First-principles data

Calculations on TaTe4I (P-1) with r²SCAN+rVV10 yield a formation energy relative to the convex hull of 0.0 meV/atom, an energy of cohesion of 3.62 eV/atom, a density of 6.93 g/cm3 and an E_form (SOC) of -0.310 eV/atom.
With r²SCAN+rVV10, we obtain for NaTl₂PSe₄ (I-42m, no. 121) a formation energy relative to the convex hull of 17 meV/atom, an energy of cohesion of 3.08 eV/atom, a density of 5.91 g/cm3 and an E_form (SOC) of -0.516 eV/atom.
Calculations on BaLuCuSe₂S (Cmcm, no. 63) with r²SCAN yield a formation energy relative to the convex hull of 0.0 meV/atom, an energy of cohesion of 4.91 eV/atom and a density of 6.53 g/cm3.
With r²SCAN, we obtain for Tl₄Sb₂O₅ (Cm, no. 8) a formation energy relative to the convex hull of 57 meV/atom, an energy of cohesion of 3.53 eV/atom, a density of 7.28 g/cm3 and an E_form (SOC) of -0.962 eV/atom.